DFT results

r²SCAN+rVV10 with independent particles and HSE06's gap, at long wavelengths gives Mg₂Zn₃Br₆O₈H₈ [P-1] a long-wave birefringence by independent particles of 1.338 and a long-wave refractive index by independent particles of 2.21.

r²SCAN+rVV10 with independent particles and HSE06's gap, at long wavelengths gives SiTeS [C2/m] a long-wave birefringence by independent particles of 0.469 and a long-wave refractive index by independent particles of 2.43.